First-principles data

Calculations on the interface between Al<sub>3</sub>Sc(111) and WSi<sub>2</sub>(001) with r2SCAN+rVV10 yield an interface separation energy of 2.77 J/m2, a work of adhesion (capped at twice the metal surface energy) of 2.77 J/m2, a contact angle of 32 deg and an equilibrium interface separation d<sub>eq</sub> of 2.11 angstrom.
Calculations on monoclinic Cs<sub>2</sub>CoPdO<sub>4</sub> (C2/m, no. 12) with r2SCAN+U+rVV10 yield an unsigned quadrupole coupling constant (QCC) of Co of 66.8 MHz, a max. NQR freq. (Co) of 14.0 MHz, an EFG tensor eigenvalue V<sub>zz</sub> for O of -3.78 ×10²¹ V/m², an electric field gradient asymmetry η at the oxygen nucleus of 0.80, an unsigned quadrupole coupling constant (QCC) of O of 2.34 MHz and a max. NQR freq. (O) of 0.639 MHz.
Calculations on orthorhombic Ag<sub>2</sub>SnTe<sub>2</sub>Se (Cmc2<sub>1</sub>, no. 36) with r2SCAN + spin-orbit coupling (remark: The undoped crystal's own electrons and holes change the coefficient by 10 μV/K or more up to 10¹⁹ per cm³ at 300 K, up to 10²⁰ at 600 K and up to 10²⁰ at 900 K, and the second set's often at heavier doping and lower temperature too. Those values, of which some even have their sign reversed, hang on the gap, and on giving electrons and holes the same relaxation time. r2SCAN usually makes a gap too narrow. HSE06 gives these bands a gap of 0.37 eV) yield an intrinsic Seebeck coefficient at 300 K of -136 μV K⁻¹, an intrinsic Seebeck coefficient at 600 K of -98 μV K⁻¹ and an intrinsic Seebeck coefficient at 900 K of -79 μV K⁻¹.
Calculations on monoclinic GeSb (C2/m, no. 12) (absolute temperature 600 K) with r2SCAN+rVV10 yield a median group velocity of heat-carrying phonons along the direction of lowest thermal conductivity of 0.82 km s⁻¹ and a κ-weighted median phonon lifetime for transport along the least conductive direction of 19 ps.
With r²SCAN, we obtain for trigonal AgMnIO<sub>6</sub> (P312, no. 149) a spacing between the uppermost valence band and the next one of like spin of 0.16 eV.
Calculations on triclinic Al2 S1 Se1 Te1 (P1, triclinic) with r2SCAN50 yield a photon energy at which the absorption coefficient reaches 10 μm⁻¹ of 6.025 eV, a reflectivity at 589 nm of 13.29 %, a n at 589 nm of 2.148, an Im(ñ) at 589 nm of 0.000, a n at 193 nm of 3.103 and an Im(ñ) at 193 nm of 0.384.
Calculations on cubic ordered Rb<sub>0.25</sub>Na<sub>0.75</sub>PaS<sub>3</sub> (Im-3, no. 204) with r2SCAN+rVV10 yield an occupied S 3p band center relative to the valence band maximum of -1.47 eV.
Calculations on P on Se's site in BiRuSe (P21/c) with HSE (remark: further charges may be stable) yield a (+/−) charge transition level above the VBM of 0.19 eV and a (+/−) charge transition level below the CBM of 0.75 eV.
Calculations on orthorhombic FrMnVF<sub>6</sub> (Imma, no. 74) with r2SCAN+U yield a convex hull distance ΔE<sub>hull</sub> of 0.0 meV per atom, a volumetric mass density of 4.85 g/cm³ and a formation energy per atom including spin-orbit coupling of -3.138 eV atom⁻¹.
With r2SCAN+rVV10, we obtain for a cubic LaB<sub>6</sub>(111)/rhombohedral YOF(0001) junction (remark: this method failed a lab check: work of separation) a work of separation per unit area of 0.50 J/m2.
Calculations on monoclinic Ag<sub>2</sub>Zn(CO<sub>3</sub>)<sub>2</sub> (C2/m, no. 12) with r²SCAN yield a nearest-neighbour C–O distance of 1.26 angstrom, a nearest-neighbour Zn–O distance of 2.06 angstrom and a nearest-neighbour Ag–O distance of 2.52 angstrom.
Calculations on beta-Nb<sub>2</sub>C (P-31m, no. 162) with r²SCAN yield a modulus of rigidity (G) of 126 GPa and a Young modulus of 323 GPa.
With r²SCAN, we obtain for TbCu4Au (F-43m) a B<sub>0</sub> of 133 GPa.
Calculations on monoclinic Rb<sub>2</sub>KTlF<sub>6</sub> (C2/m, no. 12) with r²SCAN yield a CBM effective mass of 0.90 m₀.
With r²SCAN, we obtain for the (10-11) face of rhombohedral SrGe<sub>7</sub>P<sub>12</sub> (R-3, no. 148) (terminated by Ge over P, from the bulk band edges) a surface IP of 5.2 eV.
With HSE, we obtain for triclinic YPdF<sub>5</sub> (P-1, no. 2) a calculated smallest valence-to-conduction band separation at the same k-point of 3.85 eV and a calculated fundamental gap including spin–orbit effects of 3.71 eV.
With r2SCAN with HSE06 band edges, we obtain for interstitial H in CuMg2AlSe4 (I-42m) a (+/−) charge transition level above the VBM of 1.39 eV and a (+/−) charge transition level below the CBM of 1.33 eV.
Calculations on orthorhombic Y<sub>2</sub>GeTaN<sub>5</sub> (Cmc2<sub>1</sub>, no. 36) with r²SCAN yield a nearest-neighbour Ge–N distance of 1.85 angstrom, a nearest-neighbour Ta–N distance of 1.98 angstrom and a nearest-neighbour Y–N distance of 2.37 angstrom.
Calculations on orthorhombic SmPtGe (Pnma, no. 62) with r²SCAN yield an elastic stiffness C44 of 73.3 GPa, an elastic stiffness C55 of 61.5 GPa and an elastic stiffness C66 of 48.1 GPa.
With r2SCAN+rVV10, we obtain for tetragonal Tl<sub>2</sub>HfI<sub>5</sub>Cl (I4mm, no. 107) an EFG tensor eigenvalue V<sub>zz</sub> for Tl of 1.87 ×10²¹ V/m², an electric field gradient asymmetry η at the thallium nucleus of 0.21, an EFG tensor eigenvalue V<sub>zz</sub> for Hf of -17.7 ×10²¹ V/m², an electric field gradient asymmetry η at the hafnium nucleus of 0.00, an unsigned quadrupole coupling constant (QCC) of Hf of 1440 MHz and a max. NQR freq. (Hf) of 308 MHz.
Calculations on the (111) surface of Y3Al (Pm-3m) (5.4 Å film) with SCAN+rVV10 (remark: doubtful: it includes the strain energy of another functional's geometry) yield a specific surface energy of 1.1 J/m2.
Calculations on trigonal Ca<sub>3</sub>SrNb<sub>2</sub>O<sub>9</sub> (P-3m1, no. 164) with optB86b-vdW yield a calculated minimum vertical band gap of 2.999 eV.
With r2SCAN+rVV10, we obtain for tetragonal ordered Ga<sub>0.25</sub>Al<sub>0.75</sub>Sb (I-42m, no. 121) a calculated energy gap of 1.1 eV.
With r²SCAN, we obtain for CuCr4GeS8 (F-43m) a V/N of 18 Å^3/atom.